Simulation summary

Hg3PbTe4 (space group Pm-3m)
functional: vdW-DF2
conventional cell volume (8 atoms): 280.0 Å³

H2 I1 O2 Y1 (space group P2_1/m, #11)
functional: r2SCAN+rVV10
conventional cell volume: 170.8 Å³
number of atoms in the cell: 12

Ru1 S4 Ti1 (space group Cmmm, #65)
functional: PET-OMat-S (machine-learned potential)
conventional cell volume: 224.4 Å³
number of atoms in the cell: 12

Cu1 Nb1 Te2 (space group P2_1/m, #11)
functional: r2SCAN+SOC
conventional cell volume (8 atoms): 181.5 Å³

Ce1 Co1 Si1 (space group P4/nmm, #129)
functional: CHGNet 0.3.0 (machine-learned potential)
conventional cell volume (Z = 2): 108.6 Å³

Co1 Dy1 Ga1 (space group Pnma, #62)
functional: r2SCAN
conventional cell volume (12 atoms): 214.8 Å³
volume per atom: 17.90 Å³

Na1 Sc1 Se2 (space group R-3m, #166)
functional: r2SCAN+rVV10
conventional cell volume (hexagonal axes): 270.7 Å³
number of atoms in the cell: 12

Sr3TaF11 (space group Cmcm)
functional: r2SCAN+rVV10
conventional cell volume (60 atoms): 747.6 Å³